First-principles data

Q: What does GFN1-xTB (tight binding) give for Pb3 Pt1 Se1 Te3 (space group R3m, rhombohedral) (remark: doubtful: it relaxed to a cell whose proportions differ from the given one's by over 8%)?
A: The stiffness matrix element C11 is 108.5 GPa, the stiffness matrix element C12 is 106.3 GPa, the stiffness matrix element C13 is 88.69 GPa, the stiffness matrix element C33 is 121.3 GPa and the stiffness matrix element C44 is -13.87 GPa.

Q: What does HSE06 hybrid DFT give for substitutional calcium on the scandium site in Cr1 O8 Sb1 Sc2 (space group Cmmm, orthorhombic) (1 out of 8)?
A: The theoretical largest gap near EF is 1.311 eV, the theoretical ε(lowest unoccupied) − ε(highest occupied) is 0.000 eV and the maximum atom-resolved spin moment is 1.344 μB.

Q: What does r2SCAN meta-GGA give for N1 O1 Sn2 Ti6 (space group C2/m, monoclinic)?
A: The nitrogen electric field gradient (Vzz) is -2.29 ×10²¹ V/m², the ηQ(N) is 0.29, the magnitude of the N quadrupole coupling constant is 1.13 MHz and the highest N NQR frequency is 0.931 MHz.

Task: estimate the r2SCAN meta-GGA result for Ce2 H2 Pb1 (space group I4/mmm, tetragonal).
Answer: Pb 6p electron count per atom (filled states) 2.8, centroid of the occupied Pb 6p PDOS (EF = 0) -1.53 eV, H 1s electron count per atom (filled states) 1.1 and centroid of the occupied H 1s PDOS (EF = 0) -4.77 eV

Task: estimate the r2SCAN meta-GGA result for a substitutionally disordered alloy of LaRuPt (space group Fd3̄m, cubic).
Answer: ΔE_mix -54.2 meV per atom, regular-solution coefficient of the mixing energy -0.325 eV per shared site, calculated density 12.44 g/cm3 and excess volume relative to Vegard's law -0.4 %

Task: estimate the DFT (PBEsol) result for Co5Pt4 (space group I4/mmm).
Answer: resistivity ρ at 300 K 6 uOhm cm

Q: What does r²SCAN+rVV10 give for Ia-3d Y3Al5O12(110) on Pnma LaLuO3(001)?
A: The minimum distance across the interface d_min is 1.75 angstrom.

Q: What does r²SCAN+U give for a (001) slab of mullite-type Bi₂Fe₂Ga₂O₉ (outermost layer a half-occupied layer of Bi₂O₂, subsurface 2 O, from the bulk band edges)?
A: The surface ionization potential (IP) is 4.9 eV.